Computed values

Task: estimate the r2SCAN result for Cs2LiCuF6 (P-3m1).
Answer: ΔH_f -2.61 eV per atom

Task: estimate the r2SCAN+rVV10 result for the (100) facet of In4ZrTiSe10 (P1).
Answer: surface formation energy 0.42 J m⁻²

Q: What does r2SCAN give for Y3RuGa (Fmmm)?
A: The real part of the relative permittivity at 633 nm is 0.60 and the imaginary part of the dielectric function at 633 nm is 20.

Task: estimate the r2SCAN+U result for CrPO4·H2O (C2/c).
Answer: hole eff. mass (3° from [10−1]) 1.4 m₀, effective hole mass parallel to b 5.4 m₀ and hole eff. mass (4° from [101]) 19 m₀